Computed values

We ran DFT-r2SCAN on HoCo2Si2 (I4/mmm) and found that its stiffness coefficient c11 is 291 GPa, its stiffness coefficient c12 is 106 GPa, its stiffness coefficient c13 is 102 GPa, its stiffness coefficient c33 is 262 GPa, its stiffness coefficient c44 is 124 GPa and its stiffness coefficient c66 is 135 GPa.